r²SCAN predicts that CrVBO5 (C2/c) has a bulk modulus of 240 GPa.